{"compound": "Ba2SrLaSe4", "space_group": "No. 10", "method": "r2SCAN+rVV10", "absorption of a small sphere in water (400 to 700 nm) [μm²/μm³]": 1.4, "absorption of a small sphere in water (700 to 1350 nm) [μm²/μm³]": 20}
{"compound": "Na2TlIrCl8", "space_group": "No. 10", "method": "r2SCAN+rVV10", "electrons per atom (filled shells, Tl 6s)": 1.1, "band centre from the valence band top (filled shells, Tl 6s) [eV]": -6.61, "electrons per atom (filled shells, Tl 6p)": 1.2, "electrons per atom (filled shells, Ir 5d)": 7.3, "band centre from the valence band top (filled shells, Ir 5d) [eV]": -2.55, "electrons per atom (filled shells, Cl 3p)": 5.4}
{"compound": "TaB2(10-12) (P6/mmm) grown on CdGeAs2(101) (I-42d)", "method": "r2SCAN+rVV10", "remark": "this method failed a lab check: work of separation", "work of separation [J/m²]": 2.32}
{"compound": "Ba6Sn2NF", "space_group": "Fm-3m", "method": "r2SCAN+rVV10", "interband ε2 (3 eV)": 8.1, "interband ε2 (5 eV)": 4.5}